DFT results

Task: estimate the DFT (LDA) result for a Mn substitutional on Rh (MnRh) in RhAgCaH6 [F-43m, cubic] (1 in every 4 substituted).
Answer: net magnetic moment of the simulation cell (spin only) 2 μB and largest local magnetic moment (spin contribution) 1.807 μB

Q: What does DFT-PBEsol give for a Sc substitutional on Ca (ScCa) in WCa2O5 [C2, monoclinic] (1 in every 8 substituted) (remark: doubtful)?
A: The net magnetic moment of the simulation cell (spin only) is 0.333 μB and the largest local magnetic moment (spin contribution) is 0.066 μB.

Q: What does SCAN+rVV10 give for Co substituting for Bi in Bi2Si3O9 [P63/m] (1 in 4)?
A: The net magnetic moment of the simulation cell (spin only) is 4.001 μB and the largest local magnetic moment (spin contribution) is 3.007 μB.

Q: What does TPSS give for a neutral vacant Cr site (VCr) in 2H-CrS2 (24 atoms per supercell)?
A: The net magnetic moment of the simulation cell (spin only) is 2 μB and the largest local magnetic moment (spin contribution) is 1.014 μB.

Q: What does DFT-PBEsol give for a Nb substitutional on Cr (NbCr) in Ir3Cr [Pm-3m, cubic] (1 in every 8 substituted) (remark: doubtful)?
A: The net magnetic moment of the simulation cell (spin only) is 8.416 μB.

Q: What does PBEsol+SOC give for a Gd substitutional on Ti (GdTi) in monoclinic TiBa2O4 (1 in every 4 substituted)?
A: The net magnetic moment of the simulation cell (spin only) is 5.956 μB, the largest local magnetic moment (spin contribution) is 6.674 μB and the largest orbital moment magnitude on any atom is 0.013 μB.

Q: What does DFT-PBEsol give for Ti substituting for Mg in antifluorite Mg2Ge [Fm-3m] (1 in 32) (remark: doubtful: the moment doesn't fit the electron count, so bands are partly filled on this k-mesh)?
A: The net magnetic moment of the simulation cell (spin only) is 1.25 μB and the largest local magnetic moment (spin contribution) is 0.703 μB.

Q: What does mBEEF give for neutral interstitial Co (Co_i) in CoHgC4N4S4 [C2, monoclinic] (28 atoms per supercell)?
A: The net magnetic moment of the simulation cell (spin only) is 7.001 μB and the largest local magnetic moment (spin contribution) is 2.595 μB.